Calculations on AsB3GaSb3 (Pmm2) with vdW-DF3-opt1 yield a theoretical energy gap of 0.4 eV.
Calculations on AlF12K2Zn3 (R-3m) with r2SCAN meta-GGA yield a density of states at the Fermi level of 0.10 per eV per atom.
Calculations on the ZnO(0001)/V3Pt interface with r2SCAN with HSE06 band edges (remark: this method failed its lab check) yield an n-type SBH of -0.96 eV and a p-type SBH of 3.46 eV.
Calculations on Al2Ca (P6_3/mmc) with r2SCAN meta-GGA yield a dNN(Al–Al) of 2.74 Å and a minimum Ca–Al interatomic distance of 3.07 Å.
With HSE06 + SOC, we obtain for conduction electrons in aluminium orthophosphate (P2_1) a peak relaxation-time-normalized power factor at 600 K of 8.7 ×10¹⁰ W/(m K² s) and a peak relaxation-time-normalized power factor at 900 K of 16 ×10¹⁰ W/(m K² s).
Calculations on the (100) surface of diamond-cubic Ge (Fd-3m) with r2SCAN meta-GGA yield a surface ionization potential (IP) of 4.8 eV. When Ge (Fd-3m) is measured, the surface ionisation energy is 4.9 eV (photoemission threshold).
Calculations on Ni5VZn4 (P4/mmm) with r2SCAN meta-GGA yield a shear modulus μ of 74.8 GPa, an E-modulus of 197 GPa, a Poisson's ratio σ of 0.32, a mass density of 8.69 g/cc, a bulk modulus B of 180 GPa and a Ranganathan–Ostoja-Starzewski anisotropy index of 1.6.
Calculations on Fm-3m Pd(100) on Pnma LaLuO3(100) with r2SCAN+rVV10 yield a minimum interfacial distance of 2.03 Å and an interface dipole barrier of 1.34 eV.
With r2SCAN with HSE06 band edges, we obtain for the yttrium self-interstitial in zircon-type yttrium vanadate (remark: further charges may be stable) a (+3/+2) triple donor level above the valence band of 2.75 eV and a (+3/+2) triple donor level below the conduction band of 1.74 eV.
With r2SCAN+rVV10, we obtain for CsSe2Tl3 (C2/m) an occupied Se 4p band centre relative to the VBM of -1.88 eV.
Calculations on barium zinc niobium oxide (P-3m1) (600 K) with r2SCAN meta-GGA yield a cutoff frequency for 50% of the phonon heat transport in 100 nm grains of 85 1/cm and a cutoff frequency for 90% of the phonon heat transport in 100 nm grains of 346 1/cm.
With r2SCAN+rVV10, we obtain for GeRb2S3 (C2/m) a vibrational free energy at 50 K of 29 meV atom⁻¹, a vibrational free energy at 100 K of 23 meV atom⁻¹, a vibrational free energy at 200 K of -1 meV atom⁻¹, a vibrational free energy at 298 K of -37 meV atom⁻¹, a vibrational free energy at 600 K of -187 meV atom⁻¹ and a vibrational free energy at 1000 K of -445 meV atom⁻¹.
Calculations on double perovskite AlH6LiNa2 with r2SCAN meta-GGA yield a minimum Al–H interatomic distance of 1.74 Å, a minimum Li–H interatomic distance of 1.91 Å and a minimum Na–H interatomic distance of 2.58 Å.
With r2SCAN meta-GGA, we obtain for Hf2Nb3P2 (C2/m) an unscreened free-carrier plasma energy ħω_p of 3.34 eV, a lowest plasmon energy of 20.07 eV, a fraction of incident sunlight absorbed by an opaque specimen of 44 %, a visible light transmittance of a 10 nm film of 22 %, a spectral width of the hyperbolic regime of 0.00 eV and an interband ε2 averaged over 800–2500 nm of 39.
With r2SCAN with HSE06's shift, we obtain for glassy (Al2O3)0.309(SiO2)0.302(HfO2)0.259(Ta2O5)0.129 (remark: a learned potential made the glass) a theoretical E_Tauc of 5.157 eV and a refractive index at 633 nm of 1.814.
With r2SCAN meta-GGA, we obtain for B4Mo3Nb3 (Amm2) a real part ε1 of the complex permittivity for 633 nm light of 7.3 and an imaginary part of the dielectric function at 633 nm of 25.
With r2SCAN meta-GGA, we obtain for MnNb (Pm-3m) (remark: metallic, and in good metals electrons carry most of the heat) a ratio of bulk to shear moduli (K/G) of 2.19, a longitudinal elastic wave velocity (vl) of 6.58 km/s, a shear wave velocity of 3.51 km/s, a vm of 3.92 km/s, a Debye characteristic temperature of 482 K and a theoretical minimum κL of 1.3 W/mK.
Calculations on CoWF6 (R-3) (on the lattice of MnWF6) with PET-OMat-S (machine-learned potential) yield a lowest Γ-point phonon frequency excluding acoustic modes (imaginary reported as negative) of 48.74 1/cm.
With r2SCAN with HSE06 band edges, we obtain for nitrogen at the oxygen position in CaO8V2Zr (I-4m2) (8i site at (0.2, 0, 0.66)) (remark: further charges may be stable) a number of unpaired spins in charge state +3 of 0.00, a number of unpaired spins in charge state +1 of 2, a number of unpaired spins in charge state 0 of 1 and a number of unpaired spins in charge state -1 of 0.00.
Calculations on hexagonal perovskite rubidium magnesium hydride with r2SCAN meta-GGA yield a bulk modulus K of 32 GPa.
With r2SCAN meta-GGA, we obtain for Pb7Se3Te4 (R-3m) (R-3m ordered phase, 43% dissimilar pairs) a formation energy per atom of -0.6 eV atom⁻¹.
Calculations on MnPd3 (P6_3/mmc) with r2SCAN meta-GGA yield a largest atom-resolved magnetic moment of 4.21 μB, a saturation magnetization of 0.98 T, an absolute spin polarisation at the Fermi level of 68 % and an energetic preference for ferromagnetism over the lowest-lying alternative ordering of 12 meV per magnetic atom. Experiment gives MnPd3 (long-period Cu3Au-type superlattice, I4/mmm) an ordered moment of 4.1 μB (powder, for Mn, neutron diffraction).
With r2SCAN meta-GGA, we obtain for Sr4AsBr5 (C2/m) a mass density of 3.740 g/cc, a mean nearest-neighbour distance of 3.094 Å, a unit cell dimension a of 19.38 Å, a lattice parameter b of 4.532 Å, a cell length c of 8.744 Å and an angle between the a and c axes of the conventional cell of 107.5 °.
With r2SCAN meta-GGA, we obtain for Co5Ga6Ni (Cmmm) a 44 component of the elastic stiffness tensor in Voigt notation of 113 GPa, a 55 component of the elastic stiffness tensor in Voigt notation of 113 GPa and a 66 component of the elastic stiffness tensor in Voigt notation of 45.6 GPa.